{"formula": "tetragonal Sr4As2O(001) grown on rhombohedral AlF3(01-12)", "xc": "r2SCAN+rVV10 with HSE06 band edges", "hole barrier from the film into the substrate [eV]": 8.97, "electron barrier from the substrate into the film [eV]": -0.03}